r²SCAN predicts that LaRh2Ge2 (space group I4/mmm, no. 139) has a N(E_F) of 0.48 per eV per atom. r²SCAN gives RhIr (space group C2/m, no. 12) a N(E_F) of 0.94 per eV per atom. r²SCAN predicts that Sr3Rh6Bi5 (space group Pmmn, no. 59) has a N(E_F) of 0.63 per eV per atom. r²SCAN predicts that CoRuAl2 (space group P4/mmm, no. 123) has a N(E_F) of 0.40 per eV per atom. r²SCAN predicts that Co4Ge5 (space group P21/m, no. 11) has a N(E_F) of 0.22 per eV per atom. r²SCAN predicts that D019 MoRh3 has a N(E_F) of 0.84 per eV per atom. r²SCAN gives Sc2MgAu3 (space group P4/mmm, no. 123) a N(E_F) of 0.59 per eV per atom. r²SCAN predicts that Sc6GeS3 (space group P21/m, no. 11) has a N(E_F) of 0.68 per eV per atom. r²SCAN predicts that CaZn2Ge2 (space group C2/m, no. 12) has a N(E_F) of 0.11 per eV per atom. r²SCAN predicts that Zr2Ir3Pt3 (space group Pmmm, no. 47) has a N(E_F) of 0.53 per eV per atom. r²SCAN gives AgZn4 (space group Immm) a N(E_F) of 0.24 per eV per atom. r2SCAN+U predicts that Ra4LuMn3O12 (space group R-3m, no. 166) has a N(E_F) of 0.50 per eV per atom.